DFT results

Calculations on Al2VO4 (space group Imma, No. 74) with HSE06 yield a unit cell volume (Z = 8) of 540.4 Å³ and a volume per atom of 9.650 Å³.
With vdW-DF2, we obtain for TlGaSeTe (space group R3m) a unit cell volume (hexagonal axes, Z = 6) of 857.2 Å³.
Calculations on Sc3Zr (space group Pmm2) with r²SCAN yield a unit cell volume (4 atoms) of 97.12 Å³.
With HISS, we obtain for V2CSb (space group P6_3/mmc, No. 194) a unit cell volume of 106.1 Å³ and a number of formula units Z of 2.
Calculations on Al2GaP2As (space group Imm2, No. 44) with SevenNet-0 (machine-learned potential) yield a unit cell volume (12 atoms) of 259.6 Å³.
With SevenNet-l3i5 (machine-learned potential), we obtain for CoNi4Cu (space group P4/mmm, No. 123) a unit cell volume of 65.05 Å³ and a number of atoms in the cell of 6.
With SCAN+rVV10, we obtain for WMo (space group Cmmm, No. 65) a unit cell volume of 62.34 Å³ and a number of formula units Z of 2.
With vdW-DF-cx, we obtain for Li2B4O7 (space group I41cd) a unit cell volume (Z = 8) of 925.6 Å³.
Calculations on SiC (space group P3m1) with PET-OMAD-S (machine-learned potential) yield a unit cell volume of 103.5 Å³, a number of formula units Z of 5 and a volume per atom of 10.35 Å³.
Calculations on HfMo2N3 (space group P-6m2) with PET-OMat-S (machine-learned potential) yield a unit cell volume (12 atoms) of 128.5 Å³.
With r²SCAN, we obtain for Li5NBr2 (space group Immm) a unit cell volume of 274.7 Å³, a number of formula units Z of 2 and a volume per atom of 17.17 Å³.
Calculations on In3GaSb2P2 (space group Cmm2, No. 35) with r²SCAN yield a unit cell volume of 458.6 Å³ and a number of formula units Z of 2.
Calculations on Zr4CN (space group I41md) with r²SCAN yield a unit cell volume (24 atoms) of 399.6 Å³.
Calculations on SrTaN2 (space group P21/m) with r²SCAN+rVV10 yield a unit cell volume of 122.0 Å³, a number of formula units Z of 2 and a volume per atom of 15.25 Å³.
Calculations on CaZn3S2Se2 (space group Amm2, No. 38) with PET-OMat-S (machine-learned potential) yield a unit cell volume (Z = 2) of 374.8 Å³ and a volume per atom of 23.42 Å³.
Calculations on NiWSiO6 (space group Pna2_1, No. 33) with r²SCAN+U yield a unit cell volume of 395.6 Å³ and a number of formula units Z of 4.